First-principles data

1. hexagonal rubidium hexafluoromanganate(IV): r2SCAN+U magnetisation 0.24 T